Calculated properties

With PBEsol, we obtain for ZnCaB2 (R3m) an ω_log of 25.2 meV, a λ_L (clean limit) of 90 nm, an intrinsic coherence length ξ_0 of 142 nm, a superconducting gap anisotropy on the Fermi surface of 431 % and a λ⟨ω²⟩ of 988 meV².
With PBEsol, we obtain for SrTc2P2 (I4/mmm) an ω_log of 17.1 meV, a λ_L (clean limit) of 58 nm, an intrinsic coherence length ξ_0 of 101 nm, a superconducting gap anisotropy on the Fermi surface of 92 % and a λ⟨ω²⟩ of 388 meV².